r2SCAN+U gives Ca3CeV4O12 (Pm) a spin polarization of the current of -37 %.
r²SCAN gives Rb2Ni2PuS4 (C2/m) a spin polarization of the current of 100 %.